Computed values

compound	space group	theory	result
Sr4P3N	Cm	hybrid DFT (HSE06)	volume of the unit cell (Z = 2) 504.3 Å³; volume per atom 31.52 Å³
Nb2TaSb	Ama2, orthorhombic	DFT (PBE)	conventional cell volume 296.7 Å³; number of formula units Z 4; volume per atom 18.54 Å³
VAu3S3Se	R3m, rhombohedral	LDA+U	cell volume V (hexagonal axes) 574.9 Å³; number of formula units Z 3
Rh2Ac5O12	C2/m, monoclinic	DFT (r2SCAN)	conventional cell volume (Z = 2) 632.3 Å³
GaS2	P-1, triclinic	HSE06+D3	unit-cell volume 127.4 Å³; number of formula units Z 2; volume per atom 21.24 Å³
open-framework Si (Si24)	-	LAK	cell volume (24 atoms) 524.2 Å³; volume per atom 21.84 Å³
InSnI2Br	Cm	DFT (r2SCAN)	conventional cell volume (20 atoms) 816.3 Å³
Ba2LiP	P63/mmc, hexagonal	DFT (r2SCAN)	unit cell volume 296.4 Å³; number of atoms in the cell 8
NiPtSi2	Pmc21, orthorhombic	PET-OMat-S (machine-learned potential)	cell volume 109.6 Å³; number of formula units Z 2; volume per atom 13.70 Å³
LuLaO2Te	I4mm, tetragonal	DFT (PBEsol)	cell volume V (Z = 2) 195.8 Å³
In2O	Pn-3m, cubic	DFT (PBEsol)	volume of the conventional unit cell (6 atoms) 127.2 Å³
TaPbNO2	Imma, orthorhombic	SevenNet-0 (machine-learned potential)	volume of the conventional unit cell 273.8 Å³; number of atoms in the cell 20
antifluorite K2Se	-	revPBE	unit-cell volume (Z = 4) 490.4 Å³; volume per atom 40.87 Å³
PdUSb2	P4/nmm, tetragonal	DFT (PBEsol)	cell volume V (8 atoms) 174.8 Å³
Al2InPd5	I4/mmm, tetragonal	DFT (r2SCAN)	volume of the unit cell (Z = 2) 241.1 Å³
LiCuGa2Se4	I-4	PET-MAD-S 1.6 (machine-learned potential)	unit cell volume (Z = 2) 360.2 Å³; volume per atom 22.51 Å³
Ni12Pr2As7	P-6, hexagonal	DFT (r2SCAN)	unit-cell volume 293.4 Å³; number of atoms in the cell 21
bcc Co	-	revPBE	unit-cell volume (2 atoms) 22.57 Å³
Mg3ZrCu2Hg2	P4mm	DFT (r2SCAN)	volume of the unit cell 145.2 Å³; number of formula units Z 1
InPd2La	R-3m, rhombohedral	DFT (LDA)	unit cell volume (hexagonal axes, 12 atoms) 251.6 Å³; volume per atom 20.96 Å³
Ba3Sn2N2	P21/m	DFT (r2SCAN)	unit cell volume (Z = 2) 409.1 Å³
Al2AgCo	P4/mmm, tetragonal	DFT (PBEsol)	cell volume (4 atoms) 54.45 Å³; volume per atom 13.61 Å³
Cs2H2FI3	Fmm2, orthorhombic	rSCAN	unit cell volume 1282 Å³; number of formula units Z 4
BeLiKF4	P63, hexagonal	DFT (r2SCAN)	unit-cell volume (14 atoms) 187.5 Å³